1. cubic HfTaCr4 [F-43m, no. 216]: r²SCAN ε″ (interband, 0.5 eV) 15, ε″ (interband, 0.75 eV) 20, ε″ (interband, 1 eV) 26, ε″ (interband, 1.25 eV) 33, ε″ (interband, 1.5 eV) 44, ε″ (interband, 2 eV) 48
2. rhombohedral Cs3Ir2O6 [R-3, no. 148]: r²SCAN average Bader charge of Cs 0.87 e, average Bader charge of Ir 1.77 e, average Bader charge of O -1.03 e
3. Bi(0001) on top of LuMg(111): r²SCAN+rVV10 work of interfacial separation 2.22 J/m², d_min (film–substrate) 2.93 Å, CPD 1.18 eV
4. MnRh5Pt2 [I4/mmm]: r²SCAN formation energy from the elements -0.13 eV per atom
5. orthorhombic Cu4AgAl3 [Pmma, no. 51]: r²SCAN mean atoms-in-molecules (AIM) basin volume for Cu 15.5 Å3, mean atoms-in-molecules (AIM) basin volume for Ag 17.4 Å3, mean atoms-in-molecules (AIM) basin volume for Al 9.0 Å3
6. HfNi12Al3 [P4/mmm]: r²SCAN with spin–orbit coupling μ_orb of Hf (spins ∥ c) -0.002 μ_B, orbital moment of Hf for a-axis magnetisation -0.002 μ_B
7. Heusler Ru2TiSn: r²SCAN+rVV10, harmonic lowest zone-centre optical mode frequency calculated with r2SCAN (negative if imaginary) 217 cm^-1, maximum Γ-point phonon frequency ω_max (r²SCAN, no non-analytic term correction) 235 cm^-1, lowest r2SCAN phonon frequency at zone-boundary points q = G/2 (negative if imaginary) 125 cm^-1, frequency of the most unstable phonon mode from r2SCAN (negative, or 0 if all modes are stable) 0 cm^-1, maximum phonon energy ħω_max (r²SCAN) 329 cm^-1, average phonon frequency ⟨ω⟩ calculated with r2SCAN 199 cm^-1
8. ZrRhSi [Pnma]: HLE17 N(E) within ~0.4 eV of EF 0.734 states/eV per atom
9. La2NiGa3 [Fmmm]: r²SCAN real permittivity ε′ at 633 nm 0.23, ε2 at 633 nm 12
10. hexagonal Y3Rh9Si2Bi3 [P-62m, no. 189]: r²SCAN bare Drude plasma energy 3.44 eV, lowest bare plasma energy over all polarisations 1.45 eV, energy of the lowest plasmon mode 17.76 eV, negative of the ratio of the real to the imaginary part of the permittivity at 633 nm 0.03, solar absorptance of an opaque sample 43 %, T_vis of a 10 nm film 24 %
11. orthorhombic CsTbZnSe3 [Cmcm, no. 63], missing Se atom (v_Se), site 8f at 0 0.38 0.56, in the growth that favours it most: r²SCAN+rVV10 with HSE06 band edges (remark: further charges may be stable) E_f(q = +2, EF = E_VBM) -0.72 eV, E_f(q = +1, EF = E_VBM) 0.40 eV, E_f(q = 0, EF = E_VBM) 1.63 eV
12. rhombohedral AlTe [R3m, no. 160]: r²SCAN+rVV10 exfoliation energy normalised by in-plane area 13.9 meV Å⁻², energy of exfoliation 50 meV atom⁻¹, monolayer ionization energy 5.58 eV